Reported measurements

According to lab measurements, Hg (α) has a Sommerfeld coefficient of 1.81 mJ/(mol K²).
According to lab measurements, Cu (critically evaluated literature value) has a Sommerfeld coefficient of 0.695 mJ/(mol K²).
In the laboratory, UPd2Al3 shows a Sommerfeld coefficient of 150 mJ/(mol K²).
In the laboratory, Cu (approximate) shows a Sommerfeld coefficient of 0.628 mJ/(mol K²).
In the laboratory, Nb shows a Sommerfeld coefficient of 8.46 mJ/(mol K²).
In the laboratory, ZrN shows a Sommerfeld coefficient of 2.66 mJ/(mol K²).
In the laboratory, Ag (Fm-3m, fcc) shows a Sommerfeld coefficient of 0.64 mJ/(mol K²).
In the laboratory, Ca (Fm-3m, fcc) shows a Sommerfeld coefficient of 2.9 mJ/(mol K²).
In the laboratory, CeIrSi3 shows a Sommerfeld coefficient of 120 mJ/(mol K²).
In the laboratory, Al shows a Sommerfeld coefficient of 1.42 mJ/(mol K²).
According to lab measurements, Ni has a Sommerfeld coefficient of 7.28 mJ/(mol K²).
According to lab measurements, Sn (normal state) has a Sommerfeld coefficient of 1.7 mJ/(mol K²).